Calculated properties

1. SrTeCl6 (R-3, no. 148): r²SCAN+rVV10 energy above the convex hull 67 meV atom⁻¹, energy of cohesion 3.07 eV atom⁻¹, density 3.10 g/cm^3, formation energy per atom including spin-orbit coupling -1.527 eV atom⁻¹
2. Ba4CuRe2O12 (C2/m, no. 12): r²SCAN energy above the convex hull 0.0 meV atom⁻¹, energy of cohesion 5.62 eV atom⁻¹, density 7.43 g/cm^3, formation energy per atom including spin-orbit coupling -2.396 eV atom⁻¹
3. SrCoPoO5 (C2/c, no. 15): r²SCAN+U energy above the convex hull 73 meV atom⁻¹, density 6.11 g/cm^3, formation energy per atom including spin-orbit coupling -1.534 eV atom⁻¹
4. MgCdSnF6 (P312, no. 149): r²SCAN energy above the convex hull 91 meV atom⁻¹, energy of cohesion 4.08 eV atom⁻¹, density 4.60 g/cm^3, formation energy per atom including spin-orbit coupling -2.816 eV atom⁻¹
5. C18H28N4O8 (P-1, no. 2): r²SCAN+rVV10 energy above the convex hull 124 meV atom⁻¹, energy of cohesion 4.67 eV atom⁻¹, density 1.40 g/cm^3
6. Cu(IO3)2 (P21): r²SCAN energy above the convex hull 0.0 meV atom⁻¹, energy of cohesion 3.00 eV atom⁻¹, density 5.19 g/cm^3, formation energy per atom including spin-orbit coupling -0.380 eV atom⁻¹ [lab value: density = 5.275 g/cm³ (α, monoclinic); Cu(IO3)2 (phase not stated): formation enthalpy = -388 kJ/mol (298.15 K)]
7. LiRaH3 (Pm-3m, no. 221): r²SCAN energy above the convex hull 0.0 meV atom⁻¹, energy of cohesion 2.57 eV atom⁻¹, density 5.63 g/cm^3, formation energy per atom including spin-orbit coupling -0.561 eV atom⁻¹
8. MgSO4·5H2O (P-1): r²SCAN+rVV10 energy above the convex hull 12 meV atom⁻¹, energy of cohesion 3.96 eV atom⁻¹, density 2.01 g/cm^3 [lab value: density = 1.904 g/cm³ (pentahydrite, X-ray)]
9. C7H4O6Ru (P21/c, no. 14): r²SCAN+rVV10 energy above the convex hull 224 meV atom⁻¹, energy of cohesion 5.43 eV atom⁻¹, density 2.18 g/cm^3
10. UGeTe (I4/mmm, no. 139): r²SCAN energy above the convex hull 40 meV atom⁻¹, energy of cohesion 4.63 eV atom⁻¹, density 9.48 g/cm^3, formation energy per atom including spin-orbit coupling -0.761 eV atom⁻¹ [lab value: density = 9.81 g/cm³ (tetragonal, X-ray density)]
11. C12H10Br2O3 (P-1, no. 2): r²SCAN+rVV10 energy above the convex hull 318 meV atom⁻¹, energy of cohesion 4.85 eV atom⁻¹, density 2.13 g/cm^3
12. RbCeGeS4 (P21/m, no. 11): r²SCAN+rVV10 energy above the convex hull 0.0 meV atom⁻¹, energy of cohesion 4.56 eV atom⁻¹, density 3.79 g/cm^3